Calculations on F₉K₃Na₂Rh [C2/m, No. 12] with DFT-r2SCAN yield a cell volume (30 atoms) of 458.7 Å³.

With PET-OMat-S (machine-learned potential), we obtain for In2Ga5P2Sb5 [Cm] a cell volume of 805.7 Å³ and a number of atoms in the cell of 28.

Calculations on Mo2O6·H2O [P21] with r2SCAN+rVV10 yield a cell volume (Z = 2) of 239.1 Å³.

With DFT-PBEsol, we obtain for O₂SeSr₂TeZn₂ [P3m1, No. 156] a cell volume of 171.8 Å³ and a number of atoms in the cell of 8.

Calculations on Cl₉Mo₂Rb₃ [P6₃/mmc, No. 194] with r2SCAN+rVV10 yield a cell volume of 740.0 Å³ and a number of atoms in the cell of 28.

Calculations on Cu₂NiSn₄ [R3̄m, No. 166] with PET-OMat-S (machine-learned potential) yield a cell volume (hexagonal axes, Z = 3) of 418.7 Å³.

With DFT-PBE, we obtain for AlAsPSb [R3m, No. 160] a cell volume (hexagonal axes) of 344.9 Å³ and a number of atoms in the cell of 12.

With optPBE-vdW, we obtain for Pb₅Se₆Sn [P3̄1m, No. 162] a cell volume (Z = 1) of 366.4 Å³.

With DFT-r2SCAN, we obtain for BiCuOSe [P4/nmm, No. 129] a cell volume (8 atoms) of 138.6 Å³ and a volume per atom of 17.32 Å³.

Calculations on Fe₃Ir₁₂Rh [P4/mmm, No. 123] with DFT-r2SCAN yield a cell volume of 221.8 Å³, a number of formula units Z of 1 and a volume per atom of 13.86 Å³.

Calculations on tsumoite (bismuth monotelluride) with rev-vdW-DF2 yield a cell volume of 418.7 Å³, a number of formula units Z of 6 and a volume per atom of 34.89 Å³.

Calculations on CoFeGaNi [F4̄3m, No. 216] with DFT-r2SCAN yield a cell volume of 187.8 Å³ and a number of atoms in the cell of 16.

Calculations on N₂TaW [Pmn2₁, No. 31] with DFT-PBEsol yield a cell volume (Z = 2) of 97.23 Å³ and a volume per atom of 12.15 Å³.

With PBEsol+D3(BJ), we obtain for AuP₃Si₂ [Imm2, No. 44] a cell volume (Z = 2) of 220.9 Å³.

Calculations on K₂Nb₄O₁₃Pb₂ [Amm2, No. 38] with DFT-r2SCAN yield a cell volume of 608.2 Å³ and a number of atoms in the cell of 42.

With PET-MAD-S 1.6 (machine-learned potential), we obtain for cubic perovskite calcium hafnium oxide a cell volume of 67.76 Å³ and a number of atoms in the cell of 5.

Calculations on Au₂LaO₄Sc [C2/m, No. 12] with DFT-PBEsol yield a cell volume of 259.3 Å³ and a number of formula units Z of 2.

With DFT-r2SCAN, we obtain for La₂Ni₄PSi₃ [P4mm, No. 99] a cell volume of 160.2 Å³, a number of formula units Z of 1 and a volume per atom of 16.02 Å³.

With DFT (LDA), we obtain for Al₃AsIn₄P₆ [R3m, No. 160] a cell volume (hexagonal axes, 42 atoms) of 969.7 Å³ and a volume per atom of 23.09 Å³.

With PET-OMat-S (machine-learned potential), we obtain for AsCs₂Cu₂PRb₂ [Pm, No. 6] a cell volume of 265.1 Å³ and a number of formula units Z of 1.

With r2SCAN+rVV10, we obtain for Pt9Si2As6 [Fm-3m] a cell volume (68 atoms) of 1289 Å³.

With DFT-r2SCAN, we obtain for Ga₂La₃Pd₄ [C2/m, No. 12] a cell volume (18 atoms) of 400.0 Å³.

With DFT-r2SCAN, we obtain for BaGe₅ [Imma, No. 74] a cell volume (Z = 4) of 570.7 Å³.

With DFT-r2SCAN, we obtain for NaLiZrSe3 [C2/m] a cell volume of 538.9 Å³, a number of formula units Z of 4 and a volume per atom of 22.45 Å³.